orthorhombic Ir₁₀TiTa (Pmma, No. 51), periodic 2/2 multilayer / r2SCAN meta-GGA / formation energy from the elements -0.5 eV per atom
BaCo2(PO4)2 (R-3), at 300 K / r2SCAN+U / lattice thermal conductivity along the a axis 4.8 W/m·K / κL,b 4.8 W/m·K / c-axis lattice thermal conductivity 2.0 W/m·K
monoclinic ScAgCa₂Te₄ (P2/m, No. 10) / r2SCAN + SOC / valence-band spin-splitting energy 0.00 meV / valence-band spin-splitting coefficient α 0.00 eV Å / conduction-electron spin splitting 0.00 meV / spin-splitting coefficient αCB 0.00 eV Å
monoclinic Sc₂GeO₅ (C2/c, No. 15) / r2SCAN meta-GGA / specific heat at constant volume at 298 K 0.601 kJ/(kg K)
monoclinic Cr₃Sr₈N₈ (C2/m, No. 12) / r2SCAN meta-GGA / elastic stiffness C46 -0.9 GPa
Al4N3P (Cm) / LAK / strong optical absorption onset E_onset at 10 μm⁻¹ 4.630 eV / reflectivity at 589 nm 16.93 % / real refractive index (589 nm) 2.398 / optical extinction coefficient at a wavelength of 589 nm 0.015 / real refractive index (193 nm) 2.844 / optical extinction coefficient at a wavelength of 193 nm 1.300
hexagonal gallium mononitride / revTPSS / length of lattice vector a 3.205 angstrom / c-axis lattice parameter 5.216 angstrom [measured: a = 3.189, c = 5.185 Å (300 K)]
tetragonal Ga₂SiTe (I-42d, No. 122), temperature: 300, mass of: Te, mass: 209.0 / Boltzmann equation in r2SCAN+rVV10, with Te's mass set to 209 / average lattice thermal conductivity at 300 K (BTE, r2SCAN) with the atomic mass of one element changed 9.91 W/m·K / largest principal value of the r2SCAN BTE lattice thermal conductivity tensor at 300 K with the mass of one element artificially altered 10.37 W/m·K / r2SCAN BTE phonon thermal conductivity κph in the direction of poorest heat conduction at 300 K, with one element assigned a different mass 9.00 W/m·K / r2SCAN-BTE phonon thermal conductivity anisotropy factor (highest/lowest direction) at 300 K after changing the atomic mass of one element 1.15 / direction-averaged κL at 300 K without isotope scattering (r2SCAN phonon BTE, modified atomic mass for one element) 10.38 W/m·K / average phonon linewidth-to-frequency ratio at 300 K from the r2SCAN Boltzmann transport equation with the mass of one element modified 0.58 %
monoclinic Tl₂CsTeSe (P2₁/m, No. 11) / r2SCAN+rVV10 / absorption cross section per particle volume (C_abs/V) for a small sphere immersed in water, 400 to 700 nm 10 μm²/μm³ / absorption cross section per particle volume (C_abs/V) for a small sphere immersed in water, 700 to 1350 nm 6.1 μm²/μm³
trigonal V₃S₅Se (P3m1, No. 156) / r2SCAN+D3(BJ) / cell volume per atom 18 A^3/atom
triclinic BaNiP₂O₇ (barium nickel diphosphate) (P-1, No. 2) / r2SCAN+U (remark: without LO-TO splitting) / highest-frequency Γ mode without LO–TO splitting 1217 cm-1
trigonal Gd₂O₂(CN₂) (gadolinium oxycarbodiimide) (P-3m1, No. 164) / r2SCAN meta-GGA / energy above hull (E_hull) 0.0 meV/atom / atomisation energy per atom 6.73 eV per atom / density 6.31 g/cm³
monoclinic CuZr₂ (C2/m, No. 12) / r2SCAN meta-GGA / Bader volume averaged over Zr sites 19.3 Å3 / Bader volume averaged over Cu sites 19.8 Å3
BaN6 (P21/m) / r2SCAN+D4 / calculated largest energy gap near the Fermi level 4.290 eV / calculated occupied-unoccupied gap 4.290 eV
cubic CuMgCa₄ (F-43m, No. 216) / r2SCAN meta-GGA / rigidity modulus 11.6 GPa / elastic modulus 30.3 GPa / transverse contraction ratio 0.31 / density 2.13 g/cm³ / bulk modulus 26.4 GPa / universal elastic anisotropy index 0.00
LaSc2Te4 (Cmcm) / r2SCAN+rVV10 / occupied Te 5s band center relative to the Fermi level -12.19 eV / per-atom electron population of the occupied Te(5p) states 4.6 / occupied Te 5p band center relative to the Fermi level -3.82 eV